{"formula": "K2TeBr2Cl4", "sg": "I4/m", "xc": "r²SCAN+rVV10", "average net Bader charge per K atom [e]": 0.88, "average net Bader charge per Te atom [e]": 1.70, "average net Bader charge per Br atom [e]": -0.52, "average net Bader charge per Cl atom [e]": -0.60}
{"formula": "SrCa5Pd6", "sg": "Immm", "xc": "r2SCAN meta-GGA", "average net Bader charge per Sr atom [e]": 1.28, "average net Bader charge per Ca atom [e]": 1.34, "average net Bader charge per Pd atom [e]": -1.33}
{"formula": "Sr2GaMoO6", "sg": "P21/c", "xc": "r²SCAN+U", "average net Bader charge per Sr atom [e]": 1.63, "average net Bader charge per Ga atom [e]": 2.04, "average net Bader charge per Mo atom [e]": 2.63, "average net Bader charge per O atom [e]": -1.32}
{"formula": "Zr2CoZn", "sg": "P4/mmm", "xc": "r2SCAN meta-GGA", "average net Bader charge per Zr atom [e]": 1.19, "average net Bader charge per Co atom [e]": -1.29, "average net Bader charge per Zn atom [e]": -1.10}
{"formula": "Sr3AgAu2", "sg": "Cmmm", "xc": "r2SCAN meta-GGA", "average net Bader charge per Sr atom [e]": 1.33, "average net Bader charge per Ag atom [e]": -1.11, "average net Bader charge per Au atom [e]": -1.44}
{"formula": "PdAg4Au3", "sg": "C2/m", "xc": "r2SCAN meta-GGA", "average net Bader charge per Pd atom [e]": -0.09, "average net Bader charge per Ag atom [e]": 0.16, "average net Bader charge per Au atom [e]": -0.18}
{"formula": "RbLuHgTe3", "sg": "Cmcm", "xc": "r²SCAN+rVV10", "average net Bader charge per Rb atom [e]": 0.80, "average net Bader charge per Lu atom [e]": 1.84, "average net Bader charge per Hg atom [e]": 0.01, "average net Bader charge per Te atom [e]": -0.88}
{"formula": "Lu5Ir4Ge10", "sg": "P4/mbm", "xc": "r2SCAN meta-GGA", "average net Bader charge per Lu atom [e]": 1.70, "average net Bader charge per Ir atom [e]": -1.41, "average net Bader charge per Ge atom [e]": -0.29}
{"formula": "C18H28CoF6O6", "sg": "P-1", "xc": "r²SCAN+rVV10", "average net Bader charge per Co atom [e]": 1.48, "average net Bader charge per H atom [e]": 0.07, "average net Bader charge per C atom [e]": 0.44, "average net Bader charge per O atom [e]": -1.21, "average net Bader charge per F atom [e]": -0.68}
{"formula": "Rb4NpI7", "sg": "C2/m", "xc": "r²SCAN+U", "average net Bader charge per Rb atom [e]": 0.85, "average net Bader charge per Np atom [e]": 1.84, "average net Bader charge per I atom [e]": -0.75}
{"formula": "La2Ni3AuSi4", "sg": "P-4m2", "xc": "r2SCAN meta-GGA", "average net Bader charge per La atom [e]": 1.53, "average net Bader charge per Ni atom [e]": -0.58, "average net Bader charge per Au atom [e]": -1.16, "average net Bader charge per Si atom [e]": -0.04}
{"formula": "Tl5InCl6", "sg": "C2/m", "xc": "r²SCAN+rVV10", "average net Bader charge per Tl atom [e]": 0.73, "average net Bader charge per In atom [e]": 0.79, "average net Bader charge per Cl atom [e]": -0.74}